Simulation summary

rhombohedral CaCN2 in R-3m, #166 | PBEsol | cell volume V (hexagonal axes) 171.1 Å³ | number of formula units Z 3 | volume per atom 14.26 Å³
hexagonal TaSi in P-6m2, #187 | HSE12s+SOC | unit-cell volume 31.48 Å³ | number of formula units Z 1
cubic Sr2NiSbO6 in Fm-3m, #225 | TM | unit cell volume (40 atoms) 483.0 Å³ | volume per atom 12.08 Å³
tetragonal ScPt2Ni in P4/mmm, #123 | r2SCAN | unit-cell volume 59.01 Å³ | number of formula units Z 1 | volume per atom 14.75 Å³
monoclinic CdHg5S6 in Pm, #6 | PBE | volume of the unit cell 320.9 Å³ | number of atoms in the cell 12
monoclinic Mo2CrSi2B6P12 in C2, #5 | HSE06 | unit-cell volume (46 atoms) 715.8 Å³
hexagonal Ti2Se in P6_3/mmc, #194 | mBEEF | unit cell volume (Z = 2) 104.0 Å³
cubic TiMnIrZn in F-43m, #216 | r2SCAN | unit cell volume (Z = 4) 229.6 Å³ | volume per atom 14.35 Å³
B2 MgLa | PBE | volume of the unit cell 62.28 Å³ | number of formula units Z 1
NaNi2FeO6 in P-1 | r2SCAN | unit cell volume (20 atoms) 227.8 Å³
tetragonal RuRh2Al3 in P4/mmm, #123 | HSE06 | unit cell volume 78.50 Å³ | number of atoms in the cell 6 | volume per atom 13.08 Å³
monoclinic MgAlH5 in C2/c, #15 | r2SCAN | cell volume 263.5 Å³ | number of formula units Z 4